Computed values

## Ti2W2Rh [I4/mmm]
r²SCAN results
convex hull distance ΔE_hull: 0.0 meV per atom
cohesive energy per atom: 6.59 eV atom⁻¹
density of states at the Fermi level: 0.37 per eV per atom
Sommerfeld parameter γ from the bare DOS at EF: 4.30 mJ/(mol K²)
mass per unit volume: 12.22 g/cm^3
formation energy per atom including spin-orbit coupling: -0.432 eV atom⁻¹

## SnVO4 [Cmmm]
r²SCAN+U results
constant-volume heat capacity at 50 K: 10.2 J/(mol K)
constant-volume heat capacity at 100 K: 36.6 J/(mol K)
constant-volume heat capacity at 200 K: 83.4 J/(mol K)
constant-volume heat capacity at 298 K: 109.8 J/(mol K)
constant-volume heat capacity at 600 K: 137.4 J/(mol K)
constant-volume heat capacity at 1000 K: 144.6 J/(mol K)

## Pt4Ni2Pd3 [Immm]
PBEsol+DMFT results
electronic specific heat coefficient: 71.919 mJ/(mol K²)

## MoPt6Cu [P4/mmm]
r²SCAN results
convex hull distance ΔE_hull: 0.0 meV per atom
cohesive energy per atom: 5.71 eV atom⁻¹
density of states at the Fermi level: 0.63 per eV per atom
Sommerfeld parameter γ from the bare DOS at EF: 12.00 mJ/(mol K²)
mass per unit volume: 18.64 g/cm^3
formation energy per atom including spin-orbit coupling: -0.248 eV atom⁻¹

## TiMoCo3Pt3 [P-4m2]
PBEsol+DMFT results
electronic specific heat coefficient: 56.688 mJ/(mol K²)

## Ca2Cu2Al [Immm]
r²SCAN results
convex hull distance ΔE_hull: 0.0 meV per atom
cohesive energy per atom: 3.34 eV atom⁻¹
density of states at the Fermi level: 0.41 per eV per atom
Sommerfeld parameter γ from the bare DOS at EF: 4.85 mJ/(mol K²)
mass per unit volume: 3.70 g/cm^3

## Ba3Zn2Sn3 [Cmcm]
r²SCAN results
convex hull distance ΔE_hull: 78 meV per atom
cohesive energy per atom: 2.96 eV atom⁻¹
density of states at the Fermi level: 0.51 per eV per atom
Sommerfeld parameter γ from the bare DOS at EF: 9.52 mJ/(mol K²)
mass per unit volume: 5.54 g/cm^3
formation energy per atom including spin-orbit coupling: -0.612 eV atom⁻¹

## Au7Zn3 [C2/m]
r²SCAN results
convex hull distance ΔE_hull: 14 meV per atom
cohesive energy per atom: 2.99 eV atom⁻¹
density of states at the Fermi level: 0.27 per eV per atom
Sommerfeld parameter γ from the bare DOS at EF: 6.5 mJ/(mol K²)
mass per unit volume: 15.87 g/cm^3
formation energy per atom including spin-orbit coupling: -0.157 eV atom⁻¹

## Pt2NbS6 [C2/m]
PBEsol+DMFT results
electronic specific heat coefficient: 16.848 mJ/(mol K²)

## Sr2EuTl3 [P4/mmm]
r²SCAN results
convex hull distance ΔE_hull: 2 meV per atom
cohesive energy per atom: 2.52 eV atom⁻¹
density of states at the Fermi level: 0.58 per eV per atom
Sommerfeld parameter γ from the bare DOS at EF: 8.28 mJ/(mol K²)
mass per unit volume: 7.96 g/cm^3
formation energy per atom including spin-orbit coupling: -0.575 eV atom⁻¹

## EuNi5As3 [Cmcm]
r²SCAN results
convex hull distance ΔE_hull: 0.0 meV per atom
cohesive energy per atom: 4.36 eV atom⁻¹
density of states at the Fermi level: 0.56 per eV per atom
Sommerfeld parameter γ from the bare DOS at EF: 11.79 mJ/(mol K²)
mass per unit volume: 8.44 g/cm^3

## Ba5AgAu4 [P4/mmm]
r²SCAN results
convex hull distance ΔE_hull: 30 meV per atom
cohesive energy per atom: 3.33 eV atom⁻¹
density of states at the Fermi level: 0.87 per eV per atom
Sommerfeld parameter γ from the bare DOS at EF: 20.5 mJ/(mol K²)
mass per unit volume: 8.21 g/cm^3
formation energy per atom including spin-orbit coupling: -0.644 eV atom⁻¹

## PdAuF6 [P-1]
r²SCAN+rVV10 results
vibrational contribution to the entropy at 50 K: 24.8 J/(mol K)
vibrational contribution to the entropy at 100 K: 68.8 J/(mol K)
vibrational contribution to the entropy at 200 K: 148.0 J/(mol K)
vibrational contribution to the entropy at 298 K: 210.4 J/(mol K)
vibrational contribution to the entropy at 600 K: 336.0 J/(mol K)
vibrational contribution to the entropy at 1000 K: 435.2 J/(mol K)

## hexagonal ReB2
r²SCAN, harmonic results
first phonon band gap edge ratio from r2SCAN (upper/lower, 1 when there is no gap): 1.73
zero-point energy (ZPE) calculated with r2SCAN: 93.9 meV per atom
entropy of lattice vibrations at 298 K at the r2SCAN level: 38.1 J/(mol K)

## Hf4Cu2S [C2/m]
r²SCAN results
convex hull distance ΔE_hull: 69 meV per atom
cohesive energy per atom: 5.70 eV atom⁻¹
density of states at the Fermi level: 0.64 per eV per atom
Sommerfeld parameter γ from the bare DOS at EF: 10.64 mJ/(mol K²)
mass per unit volume: 11.47 g/cm^3
formation energy per atom including spin-orbit coupling: -0.535 eV atom⁻¹

## ZrMoSi [I4/mmm]
PBEsol+DMFT results
electronic specific heat coefficient: 3.789 mJ/(mol K²)

## Mg6GaSn5 [P2/m]
r²SCAN results
convex hull distance ΔE_hull: 119 meV per atom
cohesive energy per atom: 2.53 eV atom⁻¹
density of states at the Fermi level: 0.37 per eV per atom
Sommerfeld parameter γ from the bare DOS at EF: 10.4 mJ/(mol K²)
mass per unit volume: 4.94 g/cm^3
formation energy per atom including spin-orbit coupling: -0.078 eV atom⁻¹

## ZrTiN2 [P4/mmm]
r²SCAN results
vibrational contribution to the entropy at 50 K: 2.4 J/(mol K)
vibrational contribution to the entropy at 100 K: 14.8 J/(mol K)
vibrational contribution to the entropy at 200 K: 46.4 J/(mol K)
vibrational contribution to the entropy at 298 K: 74.4 J/(mol K)
vibrational contribution to the entropy at 600 K: 135.2 J/(mol K)
vibrational contribution to the entropy at 1000 K: 184.0 J/(mol K)

## LuNiAs [P6_3/mmc]
PBEsol+DMFT results
electronic specific heat coefficient: 2.397 mJ/(mol K²)

## ErVB4 [Pbam]
r²SCAN results
convex hull distance ΔE_hull: 0.0 meV per atom
density of states at the Fermi level: 0.16 per eV per atom
Sommerfeld parameter γ from the bare DOS at EF: 2.28 mJ/(mol K²)
mass per unit volume: 7.38 g/cm^3

## Mg3NiAu4 [P4/mmm]
r²SCAN results
convex hull distance ΔE_hull: 65 meV per atom
cohesive energy per atom: 3.36 eV atom⁻¹
density of states at the Fermi level: 0.40 per eV per atom
Sommerfeld parameter γ from the bare DOS at EF: 7.52 mJ/(mol K²)
mass per unit volume: 11.57 g/cm^3
formation energy per atom including spin-orbit coupling: -0.433 eV atom⁻¹

## TiTaPd2 [P4/mmm]
r²SCAN results
convex hull distance ΔE_hull: 83 meV per atom
cohesive energy per atom: 5.62 eV atom⁻¹
density of states at the Fermi level: 0.74 per eV per atom
Sommerfeld parameter γ from the bare DOS at EF: 7.00 mJ/(mol K²)
mass per unit volume: 11.66 g/cm^3
formation energy per atom including spin-orbit coupling: -0.405 eV atom⁻¹

## Ba2MnO4 [I4/mmm]
r²SCAN+U results
vibrational contribution to the entropy at 50 K: 11.9 J/(mol K)
vibrational contribution to the entropy at 100 K: 45.5 J/(mol K)
vibrational contribution to the entropy at 200 K: 113.4 J/(mol K)
vibrational contribution to the entropy at 298 K: 168.0 J/(mol K)
vibrational contribution to the entropy at 600 K: 278.6 J/(mol K)
vibrational contribution to the entropy at 1000 K: 365.4 J/(mol K)

## Sr7CaCo2Fe6O24 [Amm2]
r²SCAN+U results
convex hull distance ΔE_hull: 36 meV per atom
density of states at the Fermi level: 0.11 per eV per atom
Sommerfeld parameter γ from the bare DOS at EF: 10.8 mJ/(mol K²)
mass per unit volume: 5.48 g/cm^3

## Ba2Pd4Sn3As [P-4m2]
r²SCAN results
convex hull distance ΔE_hull: 48 meV per atom
cohesive energy per atom: 4.06 eV atom⁻¹
density of states at the Fermi level: 0.49 per eV per atom
Sommerfeld parameter γ from the bare DOS at EF: 11.5 mJ/(mol K²)
mass per unit volume: 7.87 g/cm^3
formation energy per atom including spin-orbit coupling: -0.746 eV atom⁻¹

## HfNi6Sb [P4/mmm]
PBEsol+DMFT results
electronic specific heat coefficient: 9.624 mJ/(mol K²)

## δ′-NbN
PET-OMAD-S (machine-learned potential) results
lowest zone-center optical phonon frequency (negative if imaginary): 185.5 cm⁻¹
linear CTE α_avg (300 K): 5.789 10⁻⁶/K
α⊥c(300 K): 8.802 10⁻⁶/K
linear expansion coefficient α∥c at 300 K: -0.237 10⁻⁶/K
heat-capacity-weighted average of the mode Grüneisen parameters at 300 K: 1.721
molar heat capacity at constant pressure and 300 K: 37.70 J/(mol K)
experiment: NbN (cubic, Fm-3m): linear thermal expansion coefficient 10.1 10⁻⁶/K (293 to 1273 K); NbN (fcc, Fm-3m): linear thermal expansion coefficient 10.1 10⁻⁶/K; NbN (phase not stated): linear thermal expansion coefficient 10.1 10⁻⁶/K (293 to 543 K), heat capacity 38.99 J/(mol K) (298.15 K)

## HfTaTiSi6 [P2]
PBEsol+DMFT results
electronic specific heat coefficient: 6.048 mJ/(mol K²)

## Ca2Ir [C2/m]
r²SCAN results
convex hull distance ΔE_hull: 44 meV per atom
cohesive energy per atom: 4.09 eV atom⁻¹
density of states at the Fermi level: 0.28 per eV per atom
Sommerfeld parameter γ from the bare DOS at EF: 2.01 mJ/(mol K²)
mass per unit volume: 5.83 g/cm^3
formation energy per atom including spin-orbit coupling: -0.306 eV atom⁻¹

## La12Ni5Zn [Immm]
r²SCAN results
convex hull distance ΔE_hull: 8 meV per atom
cohesive energy per atom: 4.21 eV atom⁻¹
density of states at the Fermi level: 0.85 per eV per atom
Sommerfeld parameter γ from the bare DOS at EF: 36.2 mJ/(mol K²)
mass per unit volume: 6.59 g/cm^3

## Cu2Cr2O7 [C2/c]
r²SCAN+U results
density of states at the Fermi level: 0.31 per eV per atom
Sommerfeld parameter γ from the bare DOS at EF: 8.1 mJ/(mol K²)
mass per unit volume: 4.10 g/cm^3

## MgTa2Ru5B2 [P4/mbm]
r²SCAN results
convex hull distance ΔE_hull: 23 meV per atom
cohesive energy per atom: 6.60 eV atom⁻¹
density of states at the Fermi level: 0.51 per eV per atom
Sommerfeld parameter γ from the bare DOS at EF: 12.1 mJ/(mol K²)
mass per unit volume: 11.72 g/cm^3
formation energy per atom including spin-orbit coupling: -0.455 eV atom⁻¹